Task: estimate the LDA result for tetragonal Ga₂Se₃ (gallium sesquiselenide) (space group I4₁md).
Answer: volume of the unit cell (Z = 4) 540.4 Å³ and volume per atom 27.02 Å³

Task: estimate the r²SCAN result for W4Cr (space group I4/m).
Answer: cell volume V 150.9 Å³, number of atoms in the cell 10 and volume per atom 15.09 Å³

Task: estimate the PBE result for monoclinic TiVO₄ (space group P2).
Answer: unit cell volume (18 atoms) 351.1 Å³ and volume per atom 19.51 Å³

Task: estimate the PET-OMat-S (machine-learned potential) result for La4Pt2SiGe5 (space group Fmm2).
Answer: conventional cell volume (48 atoms) 1119 Å³ and volume per atom 23.31 Å³

Task: estimate the PBE+D3 result for trigonal GeSSe (space group P3m1).
Answer: cell volume V (3 atoms) 64.81 Å³

Task: estimate the r²SCAN+rVV10 result for RaAsH (space group R3m).
Answer: cell volume V (hexagonal axes, Z = 3) 254.2 Å³

Q: What does PBE give for cubic Ti₃TlN (space group Pm-3m)?
A: The conventional cell volume is 74.70 Å³ and the number of formula units Z is 1.

Task: estimate the optB86b-vdW result for orthorhombic Pb₂Sn₂SeS₂Te (space group Pmmm).
Answer: unit cell volume 224.4 Å³ and number of atoms in the cell 8

Q: What does r²SCAN give for rhombohedral BeZn₃Se₃S (space group R3m)?
A: The unit-cell volume (hexagonal axes, Z = 3) is 490.9 Å³.

Task: estimate the PBEsol result for cubic AuSnSb (space group P2₁3).
Answer: conventional cell volume (12 atoms) 292.2 Å³

Task: estimate the PBEsol result for orthorhombic MnO (manganous oxide) (space group Pmc2₁).
Answer: unit cell volume 48.76 Å³ and number of atoms in the cell 4

Task: estimate the r²SCAN result for hexagonal WAs₂ (tungsten diarsenide) (space group P6₄22).
Answer: unit cell volume (9 atoms) 146.1 Å³

Task: estimate the OFR2 result for monoclinic Ca₂IrInO₆ (space group C2/m).
Answer: unit cell volume (Z = 2) 247.6 Å³ and volume per atom 12.38 Å³

Q: What does r²SCAN give for tetragonal BaAl₂Ge₂ (space group I4/mmm)?
A: The unit-cell volume (10 atoms) is 232.8 Å³.

Q: What does LDA give for trigonal Cd₂Zn₄Se₃Te₃ (space group P3m1)?
A: The unit cell volume is 320.0 Å³, the number of formula units Z is 1 and the volume per atom is 26.66 Å³.

Q: What does PET-OMAD-S (machine-learned potential) give for cubic Mg₂FeH₆ (dimagnesium iron hexahydride) (space group Fm-3m)?
A: The volume of the conventional unit cell (Z = 4) is 254.4 Å³ and the volume per atom is 7.066 Å³.

Task: estimate the PBE result for trigonal YAl₂Si₂ (space group P-3m1).
Answer: unit cell volume (5 atoms) 100.8 Å³ and volume per atom 20.16 Å³

Task: estimate the r²SCAN result for cubic InPd₂Cu (space group Fm-3m).
Answer: unit cell volume (16 atoms) 244.5 Å³

Q: What does PBE give for rhombohedral SnGe₇Si₂ (space group R3m)?
A: The unit cell volume (hexagonal axes) is 727.8 Å³, the number of formula units Z is 3 and the volume per atom is 24.26 Å³.

Task: estimate the r²SCAN result for cubic Mg₆HfO₈ (space group Fm-3m).
Answer: unit cell volume 627.6 Å³, number of atoms in the cell 60 and volume per atom 10.46 Å³

Task: estimate the PBEsol result for tetragonal In₂GaAlP₄ (space group P-4m2).
Answer: volume of the unit cell 181.2 Å³ and number of atoms in the cell 8

Q: What does PET-OMAD-S (machine-learned potential) give for trigonal MgCd₅Se₃Te₃ (space group P3m1)?
A: The unit cell volume (Z = 1) is 371.2 Å³ and the volume per atom is 30.93 Å³.

Q: What does HSE06+D3(BJ) give for triclinic Au₂AsPSe₈ (space group P1)?
A: The unit cell volume is 323.3 Å³ and the number of atoms in the cell is 12.

Task: estimate the r²SCAN+U result for tetragonal LaMnO₃ (lanthanum manganese oxide) (space group P4/mbm).
Answer: unit cell volume (Z = 2) 120.2 Å³ and volume per atom 12.02 Å³